Simulation summary

We ran LDA on KLaZr₂O₆ (P4/mmm) and found that its volume of the conventional unit cell is 136.1 Å³, its number of formula units Z is 1 and its volume per atom is 13.61 Å³.
We ran PBE+D3(BJ) on AgO₂ (Cmcm) and found that its volume of the conventional unit cell (12 atoms) is 144.0 Å³.
When MgCoO₂ (R3̄m) is calculated with PBEsol, the volume of the conventional unit cell (hexagonal axes, Z = 3) is 109.9 Å³ and the volume per atom is 9.154 Å³.
We ran r2SCAN on LaNi₄Ga (Cmmm) and found that its volume of the conventional unit cell is 174.7 Å³ and its number of formula units Z is 2.
When HfGeTi₂S₈ (Pmm2) is calculated with rVV10, the volume of the conventional unit cell is 262.2 Å³, the number of atoms in the cell is 12 and the volume per atom is 21.85 Å³.
When SnBr₂F₂ (C2/c) is calculated with r²SCAN+rVV10, the volume of the conventional unit cell (20 atoms) is 497.0 Å³ and the volume per atom is 24.85 Å³.
When Zn₃InN₃ (P4̄m2) is calculated with r2SCAN, the volume of the conventional unit cell is 716.2 Å³ and the number of formula units Z is 8.
When NaCl-type barium sulphide is calculated with optB88-vdW, the volume of the conventional unit cell (8 atoms) is 265.2 Å³.
When In₃P₂As (P3m1) is calculated with PBE, the volume of the conventional unit cell is 164.9 Å³ and the number of atoms in the cell is 6.
When NaRhS₂ (P3̄m1) is calculated with PET-OMAD-S (machine-learned potential), the volume of the conventional unit cell (4 atoms) is 70.22 Å³.
We ran r²SCANh on barium monoxide (F4̄3m) and found that its volume of the conventional unit cell (8 atoms) is 207.2 Å³.
We ran GFN1-xTB (tight binding) on Ag₂HgBr₂I₂ (P1) and found that its volume of the conventional unit cell (Z = 1) is 247.3 Å³.